Calculated properties

With rVV10, we obtain for trigonal Se3 Te1 Ti1 W1 in P3m1, #156 a cell volume V of 278.0 Å³ and a number of atoms in the cell of 12.
Calculations on trigonal S6 Sn2 Zr1 in P-3m1, #164 with PBE+D3(BJ) yield a cell volume V of 200.3 Å³ and a number of atoms in the cell of 9.
Calculations on Ge3Ir2Te3 in R-3 with r2SCAN yield a cell volume V (hexagonal axes, 96 atoms) of 2194 Å³.
Calculations on Pb2CdSn2S5 in R-3m with r2SCAN yield a cell volume V (hexagonal axes) of 735.3 Å³, a number of formula units Z of 3 and a volume per atom of 24.51 Å³.
Calculations on tetragonal Cd2 In1 Na1 S4 in I-42m, #121 with r2SCAN yield a cell volume V (16 atoms) of 416.5 Å³.
Calculations on Nb2SiP in P4mm with rVV10 yield a cell volume V (Z = 1) of 64.88 Å³.
Calculations on tetragonal nickel monoboride in I4_1/amd, #141 with r2SCAN yield a cell volume V of 126.6 Å³, a number of atoms in the cell of 16 and a volume per atom of 7.910 Å³.
With r2SCAN, we obtain for ScSbO4 in P21/c a cell volume V of 142.4 Å³ and a number of atoms in the cell of 12.